* K2Ni3S4 in Fddd, orthorhombic: HSE06 hybrid DFT calculated band-gap energy 2.21 eV
* aluminum(110)/monolayer hafnium disulfide: r²SCAN+rVV10 with HSE06 band edges (remark: this method failed a lab check: a barrier's change between two contacts, against spectra) E_c − E_F at the interface 0.272 eV, E_F − E_v at the interface 1.78 eV